First-principles data

Calculations on Zn2Ru4ZrGe (P4/mmm, no. 123) with r²SCAN yield an ε_2^inter(3 eV) of 19 and an ε_2^inter(5 eV) of 11.

With r²SCAN, we obtain for InAuRh2 (Fm-3m, no. 225) an ε_2^inter(0.5 eV) of 26, an ε_2^inter(0.75 eV) of 36, an ε_2^inter(1 eV) of 36, an ε_2^inter(1.25 eV) of 26, an ε_2^inter(1.5 eV) of 25 and an ε_2^inter(2 eV) of 19.